First-principles data

[mBEEF] TaNb₃S₈ [R3̄m, #166] (remark: doubtful: it includes the strain energy of another functional's geometry): enthalpy of mixing ΔH_mix from the R3̄m end members TaS₂ and NbS₂ = -2.297 meV atom⁻¹